Simulation summary

We ran r2SCAN+SOC on the In_Al defect in orthorhombic ordered CaGa0.5Al0.5 (#63) (substitution level 1/8) and found that its density of states within about 0.4 eV of the Fermi energy is 0.561 states/eV per atom. When Sr-hardystonite (strontium zinc silicate) is calculated with DFT-r2SCAN, the linear pressure coefficient of Eg is 42.5 meV/GPa, the theoretical dE_g/d ln V is -4.15 eV, the theoretical dE_g^dir/d ln V is -4.35 eV and the bulk modulus of elasticity is 97.6 GPa. When orthorhombic Al3Ir2La (#63) is calculated with DFT-r2SCAN, the avg. Bader charge (La) is 1.45 e, the avg. Bader charge (Ir) is -3.20 e and the avg. Bader charge (Al) is 1.65 e. We ran r2SCAN + spin-orbit coupling on monoclinic NbFeNaS3 (#11) and found that its m_orb(Fe) for M ∥ b is 0.045 μ_B, its m_orb(Nb) for M ∥ b is -0.024 μ_B, its Fe orbital moment for magnetization along [1 0 −0.04] is 0.041 μ_B and its Nb orbital moment for magnetization along [1 0 −0.04] is -0.022 μ_B. When orthorhombic InBa3Ge (#69) is calculated with DFT-r2SCAN, the ρλ product along the least favorable axis is 59.9 ×10⁻¹⁶ Ω m² and the current spin polarization is 12 %. When tetragonal Al3Cu2Co2 (#107) is calculated with DFT-PBEsol, the magnetic moment is 0.0 μB/atom. We ran DFT-r2SCAN on hexagonal AuCaAs (#194) (at a temperature of 300 K) (remark: metallic, and in good metals electrons carry most of the heat; the lattice part leaves out scattering by electrons, so may be too high) and found that its lattice contribution to the thermal conductivity along a within one grain of size 100 nm is 1.5 W/(m K), its b-axis κph within one 100 nm crystallite is 1.5 W/(m K) and its intragrain lattice thermal conductivity along c for a grain size of 100 nm is 0.81 W/(m K). We ran r2SCAN + spin-orbit coupling on holes in monoclinic ZrCu2Se3 (#12) (remark: The undoped crystal's own electrons and holes change the coefficient by 10 μV/K or more up to 10¹⁸ per cm³ at 600 K and up to 10¹⁹ at 900 K, and the second set's often at heavier doping and lower temperature too. Those values, of which some even have their sign reversed, hang on the gap, and on giving electrons and holes the same relaxation time. r2SCAN usually makes a gap too narrow) and found that its thermoelectric power (TEP) at 600 K with doping of 1e+18 per cubic centimetre is 312 uV/K, its thermoelectric power (TEP) at 600 K with doping of 1e+19 per cubic centimetre is 420 uV/K, its thermoelectric power (TEP) at 600 K with doping of 1e+20 per cubic centimetre is 249 uV/K and its thermoelectric power (TEP) at 600 K with doping of 1e+21 per cubic centimetre is 125 uV/K. We ran r2SCAN+U on tetragonal WYBa2O6 (#84) and found that its elastic modulus c16 is 1.4 GPa. We ran DFT-r2SCAN on monoclinic SnIn3Ni (#12) and found that its imaginary dielectric function ε2 (interband only) at 3 eV is 14 and its imaginary dielectric function ε2 (interband only) at 5 eV is 3.8. When melt-quenched amorphous Cu-Y-Si-Al (21 at.% Y, 15 at.% Si and 8 at.% Al, balance Cu) is calculated with DFT-r2SCAN (remark: a learned potential made the glass; this method failed its lab check), the thermal conductivity at room temperature is 4.56 W/(m K), the electronic thermal conductivity at room temperature is 4.06 W/(m K) and the vibrational thermal conductivity at room temperature is 0.50 W/(m K). When trigonal NpCdTlCl6 (#163) is calculated with r2SCAN+rVV10, the local magnetic moment on Np is 3.69 μ_B. We ran r2SCAN + spin-orbit coupling on conduction-band electrons in hexagonal PtYAs (#194) (remark: The undoped crystal's own electrons and holes change the coefficient by 10 μV/K or more up to 10²¹ per cm³ at 300 K, up to 10²¹ at 600 K and up to 10²¹ at 900 K, and the second set's often at heavier doping and lower temperature too. Those values hang on the overlap, and on giving electrons and holes the same relaxation time. r2SCAN can close a real gap) and found that its thermoelectric power (TEP) at room temperature with doping of 1e+21 per cubic centimetre is -4 uV/K. When hexagonal RhMnAs (#189) is calculated with DFT-PBEsol, the a-axis resistivity at room temperature is 160 μΩ cm and the resistivity parallel to c at room temperature is 170 μΩ cm. When trigonal PbSrTeO6 (#149) ([0001], [11-20] shear strain component = +4.5%) is calculated with r2SCAN0, the theoretical band gap Eg is 4.4 eV. We ran DFT-r2SCAN on orthorhombic SnSm2S5 (#55) (at a temperature of 300 K) and found that its median MFP of heat-carrying phonons is 21 nm, its median group speed of heat-conducting phonon modes is 2.3 km s⁻¹ and its median lifetime of heat-carrying phonons is 8.5 ps. We ran perturbation theory (r2SCAN) on cubic BiCoTh (#216) (temperature: 900, bands: hse06, carriers: holes, doping: 19) and found that its clamped-ion permittivity ε∞ used for AMSET transport calculations is 22.8. When trigonal PdZnO3 (#163) is calculated with r2SCAN+rVV10, the elastic shear modulus is 24 GPa and the tensile modulus is 69 GPa. We ran r2SCAN + spin-orbit coupling on holes in orthorhombic HgAg2GeTe2Se2 (#42) (remark: The undoped crystal's own electrons and holes change the coefficient by 10 μV/K or more up to 10¹⁹ per cm³ at 300 K, up to 10²⁰ at 600 K and up to 10²⁰ at 900 K, and the second set's often at heavier doping and lower temperature too. Those values, of which some even have their sign reversed, hang on the overlap, and on giving electrons and holes the same relaxation time. r2SCAN can close a real gap. HSE06 gives these bands a gap of 0.20 eV) and found that its thermoelectric power (TEP) at 600 K with doping of 1e+18 per cubic centimetre is -40 uV/K, its thermoelectric power (TEP) at 600 K with doping of 1e+19 per cubic centimetre is 6 uV/K, its thermoelectric power (TEP) at 600 K with doping of 1e+20 per cubic centimetre is 189 uV/K and its thermoelectric power (TEP) at 600 K with doping of 1e+21 per cubic centimetre is 97 uV/K. We ran DFT-r2SCAN on MgVFe4 (F-43m) and found that its avg. Bader charge (Mg) is 1.57 e, its avg. Bader charge (V) is 0.72 e and its avg. Bader charge (Fe) is -0.57 e. When hexagonal Cr3GeC2 (#194) is calculated with DFT-r2SCAN, the lightness in the CIE L*a*b* color space is 77, the CIELAB red-green coordinate a* is -1, the CIELAB b* is 9 and the C*ab is 9. When tetragonal ZnRhZrHf (#99) is calculated with DFT-r2SCAN, the elastic shear modulus is 40.8 GPa, the tensile modulus is 112 GPa, the Poisson ratio (ν) is 0.37, the density is 10.2 g cm⁻³, the bulk modulus of elasticity is 143 GPa and the universal anisotropy index (5G_V/GR + KV/KR − 6) is 0.32. We ran r2SCAN + spin-orbit coupling on monoclinic Zn2Ca2As3 (#12) (remark: The undoped crystal's own electrons and holes change the coefficient by 10 μV/K or more up to 10¹⁸ per cm³ at 600 K and up to 10¹⁹ at 900 K, and the second set's often at heavier doping and lower temperature too. Those values hang on the gap, and on giving electrons and holes the same relaxation time. r2SCAN usually makes a gap too narrow. HSE06 gives these bands a gap of 0.80 eV) and found that its S_undoped(300 K) with DOS scattering is -364 uV/K, its S_undoped(600 K) with DOS scattering is -23 uV/K and its S_undoped(900 K) with DOS scattering is 78 uV/K. We ran DFT-r2SCAN on trigonal AgCaLi3SeI4 (#156) and found that its atomic volume is 32 Å^3/atom. We ran r2SCAN+rVV10 and r2SCAN on monoclinic SnGeOF2 (#12) and found that its phonon frequency ω of the mode with the highest Raman intensity is 227 cm⁻¹, its percentage share of the strongest Raman line in the spectrum's area is 42, its scattering efficiency of the strongest Raman line is 540 ×10⁻⁹ per cm per sr, its total Raman scattering efficiency S is 1300 ×10⁻⁹ per cm per sr and its Tr(ε∞)/3 is 3.99. When Ba2Rh2Sb (C2/c) is calculated with r2SCAN+rVV10, the reflectance at 450 nm is 44 %, the reflectance at 550 nm is 50 %, the reflectance at 633 nm is 51 % and the reflectance at 650 nm is 52 %. When monoclinic In2Zn3Ag8 (#10) is calculated with DFT-r2SCAN, the optical absorption per unit volume of a small spherical particle in water between 400 and 700 nm is 12 μm²/μm³ and the optical absorption per unit volume of a small spherical particle in water between 700 and 1350 nm is 2.0 μm²/μm³. We ran DFT-r2SCAN on cubic Zn2AuTi (#216) and found that its elastic modulus c11 is 141 GPa, its elastic modulus c12 is 133 GPa and its elastic modulus c44 is 68.9 GPa. When monoclinic Sc4AsPSe2 (#10) is calculated with DFT-r2SCAN, the ρλ product along the least favorable axis is 22.7 ×10⁻¹⁶ Ω m². We ran DFT-r2SCAN on tetragonal InAgSiTe4 (#82) (remark: without LO-TO splitting) and found that its highest optical phonon frequency at Γ is 350 cm⁻¹. We ran DFT-r2SCAN on SrRh6SiAs3 (P-6m2) and found that its a-axis resistivity at room temperature is 31 μΩ cm and its resistivity parallel to c at room temperature is 40 μΩ cm. When monoclinic Rh3Co3W2 (#6) is calculated with DFT-r2SCAN, the elastic modulus c11 is 489 GPa, the elastic modulus c12 is 133 GPa, the elastic modulus c13 is 172 GPa, the elastic modulus c22 is 485 GPa, the elastic modulus c23 is 174 GPa and the elastic modulus c33 is 456 GPa.